Computed values

hexagonal LaCo₄Cu [#187] was studied in r2SCAN, where its per-atom electron population of the occupied La(5d) states equals 2.6, its normalized first moment of the occupied La 5d projected density of states about E_F equals -2.86 eV, its per-atom electron population of the occupied La(4f) states equals 0.2, its normalized first moment of the occupied La 4f projected density of states about E_F equals -1.94 eV, its per-atom electron population of the occupied Co(3d) states equals 7.8 and its normalized first moment of the occupied Co 3d projected density of states about E_F equals -2.36 eV.
La2O2(SO4) [C2/c] was studied in DD-r2SCANH with spin-orbit coupling, where its calculated electronic band gap equals 8.15 eV. Experimentally, La2O2(SO4) (C2/c) has a band gap of 5.3 eV (monoclinic).
Ga2Sc2AlN5 [R3m] (at 6 GPa) was studied in r2SCAN, where its V/N equals 9.7 Å3/atom.
Within r2SCAN+SOC, triclinic C₁₂H₂₆N₆O₈ [#2] is found to have a spin-orbit-induced spin splitting in the valence band of 0.00 meV, a k-linear spin-splitting coefficient of the valence band of 0.00 eV Å, a CB spin splitting of 0.00 meV and a spin-splitting coefficient α_CB of 0.00 eV Å.
Se on the Te site (Se_Te) in orthorhombic BaLaAuTeSe₂ [#63] (in the growth that favours it most) was studied in r2SCAN+rVV10 with HSE06 band edges, where its defect formation energy at the valence band maximum (q = 0) equals -0.04 eV.
Within r2SCAN, Y4Si2O7S3 [I41/amd] is found to have an effective mass of holes in the a–b plane of 7.5 mₑ and a hole effective mass along [001] of 3.8 mₑ.
monoclinic NaS₃ [#14] was studied in r2SCAN, where its electric field gradient (EFG) V_zz at sodium nuclei equals -0.41 ×10²¹ V/m², its sodium electric field gradient (EFG) asymmetry parameter equals 0.44, its size of the Na NMR quadrupolar coupling C_Q equals 1.02 MHz and its frequency of the uppermost Na NQR line equals 0.527 MHz.
LaTa7O19 [P-6c2] was studied in r2SCAN, where its splitting of the top two valence bands equals 0.00 eV.
tetragonal ordered Hf₀.₅Zr₂.₅In₂ [#123] was studied in r2SCAN, where its ε′(633 nm) equals 1.2 and its imaginary permittivity ε″ at 633 nm equals 18.
Mg2HgSe3 [Cc] was studied in r2SCAN+rVV10, where its theoretical density equals 4.99 g/cm^3, its formation energy with respect to competing phases equals 33 meV per atom and its energy of cohesion equals 3.11 eV atom⁻¹.
Within r2SCAN, interstitial Li in amorphous Al3O3N (mean over sites, Fermi level at the valence band's top, against bcc Li) (remark: the same calculation in HSE06 failed its lab check in oxides; a learned potential made the glass) is found to have a defect formation enthalpy in charge state +1 of -3.08 eV and a defect formation enthalpy in charge state 0 of 0.74 eV.
orthorhombic Ca₂MnTe₃ [#63] was studied in r2SCAN+rVV10, where its per-atom electron population of the occupied Mn(3d) states equals 5.5, its barycentre of the filled part of the Mn 3d band referenced to the valence band edge E_v equals -2.86 eV, its per-atom electron population of the occupied Te(5s) states equals 1.9, its barycentre of the filled part of the Te 5s band referenced to the valence band edge E_v equals -10.36 eV, its per-atom electron population of the occupied Te(5p) states equals 5.2 and its barycentre of the filled part of the Te 5p band referenced to the valence band edge E_v equals -1.87 eV.
a tetragonal lanthanum oxybromide (001)/cubic barium stannate (100) junction was studied in r2SCAN+rVV10, where its separation work equals 0.453 J/m², its shortest interatomic distance across the interface equals 2.90 angstrom and its interface dipole potential step ΔV equals -1.10 eV.
orthorhombic YWC₂(103) [#62] was studied in r2SCAN, where its work function equals 3.36 eV.
Gd6RhCl10 [P-1] was studied in r2SCAN+rVV10, where its per-atom electron population of the occupied Gd(5d) states equals 1.7, its barycentre of the filled part of the Gd 5d band referenced to the valence band edge E_v equals -3.56 eV, its per-atom electron population of the occupied Gd(4f) states equals 7.1, its barycentre of the filled part of the Gd 4f band referenced to the valence band edge E_v equals -6.27 eV, its per-atom electron population of the occupied Rh(4d) states equals 8.1 and its barycentre of the filled part of the Rh 4d band referenced to the valence band edge E_v equals -3.27 eV.
N on the Al site (N_Al) in monoclinic ordered Ga₀.₇₅Al₀.₂₅N [#8] was studied in r2SCAN with HSE06 band edges, where its zero-phonon transition energy for hole capture by the q = 0 defect equals 2.01 eV, its reorganization energy for hole capture by the q = 0 defect equals 0.53 eV, its average phonon energy ⟨ħω⟩ for hole trapping at a defect of charge 0 equals 63 meV, its classical barrier ΔE_b for non-radiative hole capture in the 0 charge state equals 1.03 eV, its PL peak position for radiative hole capture by the 0 charge state equals 1.48 eV and its emission linewidth at 300 K for hole capture by the 0 charge state equals 0.47 eV.
cubic CaLa₃Rh [#221] was studied in r2SCAN, where its ε_2 at 3 eV excluding the intraband (Drude) term equals 6.7 and its ε_2 at 5 eV excluding the intraband (Drude) term equals 3.8.
Within HSE06+D3, rhombohedral Tl₂BaTe₂ [#166] is found to have a V/N of 36.5 Å3/atom.
orthorhombic BaNi₅Ge₂ [#71] was studied in r2SCAN, where its CIELAB lightness L* equals 79, its redness (a*) equals 2, its CIELAB b* (+ yellow, − blue) equals 3 and its chroma C* equals 4.
SrCaLa2Se4 [P2/m] was studied in r2SCAN+rVV10, where its strontium 4d density of states at the Fermi energy per eV per strontium atom equals 0.32, its calcium 3d density of states at the Fermi energy per eV per calcium atom equals 0.25, its lanthanum 5d density of states at the Fermi energy per eV per lanthanum atom equals 1.07, its lanthanum 4f density of states at the Fermi energy per eV per lanthanum atom equals 0.17 and its selenium 4p density of states at the Fermi energy per eV per selenium atom equals 0.065.
Within r2SCAN, layered perovskite KLaTiO₄ is found to have a minimum Ti–O interatomic distance of 1.74 angstrom, a minimum La–O interatomic distance of 2.35 angstrom and a minimum K–O interatomic distance of 2.72 angstrom.
AuNiSn2 [P3m1] (on the lattice of AuNiIn2) was studied in PBEsol, where its near-Fermi-level density of states (DOS, window half-width ≈ 0.2 eV) equals 0.451 states/eV per atom.
CeCoIn5 [P4/mmm] was studied in r2SCAN, where its unscreened free-carrier plasma energy ħω_p equals 2.97 eV, its lowest principal unscreened plasma frequency equals 2.70 eV, its lowest bulk plasmon energy equals 12.42 eV, its Q_LSP (−ε′/ε″) at 633 nm equals 0.06, its solar absorptance of an opaque sample equals 39 % and its luminous transmittance of a 10 nm thick film equals 18 %.
orthorhombic Mg₂RuZn [#44] was studied in r2SCAN, where its mean net atomic charge of Mg from Bader analysis equals 1.54 e, its mean net atomic charge of Ru from Bader analysis equals -2.26 e and its mean net atomic charge of Zn from Bader analysis equals -0.82 e.